Calculated properties

formula & space group & functional & remark & result \\
\hline
SnFePb2O6 & P4/mmm & LDA & another spin order may be lower & net moment 3.48 μB/formula unit \\
MoMn3Ni12 & Im-3m & r2SCAN & - & magnetic moment per formula unit 16.91 μB \\
Y5HfIr6 & Cmmm & r2SCAN & - & magnetic moment 0.00 μB per formula unit \\
copper aluminate & Fd-3m & BLYP & - & net magnetic moment 1.00 μB per formula unit \\
PtErP & F-43m & WC & another spin order may be lower & net magnetic moment 2.79 μB/formula unit \\
Zr4TiC2N3 & C2/m & r2SCAN & - & net magnetic moment 0.00 μB per formula unit \\
HoCsS2 & R-3m & r²SCAN+rVV10 & 4f moments left out & magnetic moment 0.00 μB per formula unit \\
ZnPt4Co & P4/mmm & HSE06 & - & magnetic moment 2.57 μB/formula unit \\
GaInTe2 & C2/m & r2SCAN & - & net moment 0.00 μB/formula unit \\
Ni2Fe2Mn & P4/mmm & HSE06 & another spin order may be lower & net moment 11.57 μB/formula unit \\
CeP5 & P21/m & r2SCAN & - & magnetic moment 0.00 μB per formula unit \\
vanadia & P1 & r²SCAN+rVV10 & - & net moment 0.00 μB/formula unit \\
Ni2Co & Fm-3m & optB88-vdW & another spin order may be lower & total spin moment 3.10 μB/formula unit \\
NiMnS2O8 & P-3m1 & HSE12s & another spin order may be lower & total magnetic moment 7.00 μB per formula unit \\
CaZrN2 & I41/amd & r2SCAN & - & total spin moment per formula unit 0.00 μB \\
OsAc6O12 & R-3 & r2SCAN & - & net magnetic moment 2.00 μB per formula unit \\
Fe6Zn & R-3m & r2SCAN & the magnetic order is undecided & magnetic moment 16.72 μB/formula unit \\
MoVNiO7 & P-1 & PBE+U & another spin order may be lower & magnetic moment 3.0 μB per formula unit \\
CdNa2SiO4 & I-42m & r2SCAN & - & M_tot per f.u. 0.00 Bohr magnetons \\
Sc4Ni5Mg10O21 & C2/c & r²SCAN+U & - & magnetic moment per formula unit 0.00 μB \\
VBiAs2Cl2 & P-6m2 & rev-vdW-DF2 & another spin order may be lower & net moment 0.87 μB/formula unit \\
NiRhAs & P4/nmm & r2SCAN & - & magnetic moment 0.00 μB/formula unit \\
SnMn4K2Te3 & Amm2 & r2SCAN & - & net moment 0.00 μB/formula unit \\
Cu2HgSiTe2Se2 & C2 & r²SCAN+rVV10 & - & magnetic moment 0.00 μB/formula unit \\
PtFeF6 & R-3 & PBEsol & - & magnetic moment per formula unit 4.0 μB \\
orthorhombic lanthanum orthoferrite & - & BLYP & in its own antiferromagnetic order & total magnetic moment 0.00 μB/formula unit \\
HoCo2Ge2 & I4/mmm & r2SCAN & 4f moments left out & total spin moment 0.00 μB per formula unit \\
GaIrNiSrGe & P4/nmm & r2SCAN & - & magnetic moment 0.00 μB/formula unit \\
AlNi2Mn & Fm-3m & HSE06 & - & net magnetic moment 5.97 μB/formula unit \\
CuS2O7 & P-1 & vdW-DF2 & other calculations of this phase find no net moment & total magnetic moment 1.0 μB/formula unit \\
Ga2CuRu & I4/mmm & r2SCAN & - & total magnetic moment per formula unit 0.00 μB \\
tantalum monosulfide & R-3m & r²SCAN+rVV10 & - & M_tot per f.u. 0.00 Bohr magnetons \\